Computed values

CaGa3Al in I4mm by HSE -> density of states within about 0.2 eV of the Fermi level 0.170 states/eV per atom
Mo2RuRh3Si2 in I4mm, -2.4% uniaxial strain along [110] by LDA -> density of states within about 0.2 eV of the Fermi level 0.444 states/eV per atom